Within r²SCAN, In2La6Sb (space group P-62m) is found to have an occupation n_5d per La atom of 2.1, an EF-referenced center of mass of the occupied La 5d partial DOS of -1.28 eV, an occupation n_4f per La atom of 0.1, an EF-referenced center of mass of the occupied La 4f partial DOS of -0.95 eV, an occupation n_5s per In atom of 1.2 and an EF-referenced center of mass of the occupied In 5s partial DOS of -5.07 eV.

Within HSE06, InYTl2Cl6 (space group R3) is found to have a calculated electronic band gap of 3.5 eV.

AlCrB (space group Cmcm) was studied in r²SCAN, where its Vzz(Cr) equals -0.96 ×10²¹ V/m², its chromium electric field gradient (EFG) asymmetry parameter equals 0.18, its absolute value of eQV_zz/h at the chromium nucleus equals 3.48 MHz, its highest-frequency Cr NQR line equals 1.75 MHz, its Vzz(Al) equals -0.80 ×10²¹ V/m² and its aluminum electric field gradient (EFG) asymmetry parameter equals 0.53.

Within r²SCAN, AuGeAs (space group C2) is found to have a modulus of rigidity of 38.7 GPa, a Young modulus of 99.2 GPa, a ν of 0.28, a density of 8.76 g/cm³, a bulk modulus B of 62.1 GPa and an elastic anisotropy (universal index) of 3.0.

Bi2GaBa (space group P4/mmm) was studied in r²SCAN+rVV10, where its real part of the dielectric function at 633 nm equals -16 and its imaginary part of the dielectric function at 633 nm equals 21.

Within HSE06, a neutral Se vacancy (site 4 of 5) in Ti3Se5 (space group P-1) (32-atom cell, Ti-rich) (remark: doubtful: it includes the strain energy of another functional's geometry) is found to have an energy of formation of 1.5 eV.

Within r²SCAN, silver(I) dicyanamide (space group Pnma) (+2% equibiaxial strain in (001)) is found to have a lowest zone-centre optic mode frequency (negative when imaginary) of -33.48 1/cm, a ⟨ε∞⟩ of 3.383 and a direction-averaged n(0) of 1.839.

TiV2Cr2 (space group Cmcm) was studied in r²SCAN, where its maximum sphere-projected spin moment equals 2.10 μB.

NiCr2ZrO6 (space group R3) was studied in r²SCAN+U, where its max. atomic moment equals 2.44 μB, its saturation magnetization equals 0.44 T and its lowest energy among non-FM spin configurations, referenced to FM equals -45 meV per magnetic atom.

Mo16YO44 (space group P1) was studied in r²SCAN+U, where its max. atomic moment equals 1.34 μB and its saturation magnetization equals 0.01 T.

Nb5Rh4Pd (space group P4/mmm) was studied in r²SCAN, where its ΔEf equals -0.4 eV atom⁻¹.

Within r²SCAN, KNbO2 (space group P-6m2) is found to have a net spin moment of 0.0 μB/atom.